r2SCAN gives Ni₂PdZn₄ in No. 139 an elastic tensor component C11 of 153 GPa, an elastic tensor component C12 of 152 GPa, an elastic tensor component C13 of 116 GPa, an elastic tensor component C33 of 175 GPa, an elastic tensor component C44 of 85.4 GPa and an elastic tensor component C66 of 104 GPa.